Computed values

formula	symmetry	functional	result
LiCaN	Pnma	a calculation of effective masses (r2SCAN on HSE06's structure, without spin-orbit coupling)	hole effective mass in the lightest direction 1.33 m_0; highest hole effective mass in any crystal direction 10.14 m_0; splitting between the top two valence bands at the VBM 0.25 eV; smallest splitting between the lowest and next conduction bands near the conduction band minimum 0.66 eV; minimum energy spacing between the highest and second-highest valence bands near the band edge 0.03 eV; larger of the average electron and hole effective masses in r2SCAN 2.77 m_0
TiNBr	R-3m	r2SCAN+D4	hole effective mass in the lightest direction 0.70 m_0; highest hole effective mass in any crystal direction 1.76 m_0; splitting between the top two valence bands at the VBM 0.45 eV; avg. intralayer hole eff. mass 1.76 m_0